Calculated properties

* cubic Hf4BN3 (Pm-3m): r2SCAN, harmonic, at constant volume harmonic heat capacity at 298 K by r2SCAN 156.0 J/(mol K)
* Cd2TeS (R3m): r2SCAN+rVV10 vibrational entropy (50 K) 36.8 J/(mol K), vibrational entropy (100 K) 76.8 J/(mol K), vibrational entropy (200 K) 134.0 J/(mol K), vibrational entropy (298 K) 171.2 J/(mol K), vibrational entropy (600 K) 239.2 J/(mol K), vibrational entropy (1000 K) 290.0 J/(mol K)